DFT results

| Crystal | Space group | Functional | Result |
|---|---|---|---|
| ordered MgSe0.25Te0.375S0.375 | Pm, #6 | PBE | cell volume V (16 atoms) 446.5 Å³; volume per atom 27.91 Å³ |
| EuCdGeS4 | Ama2, #40 | PBE | cell volume V (28 atoms) 686.3 Å³; volume per atom 24.51 Å³ |